Computed values

Formula; Space group; Functional; Linear specific heat coefficient γ [mJ/(mol K²)]
LaCoPbGeSi; Imm2; PBEsol+DMFT; 5.385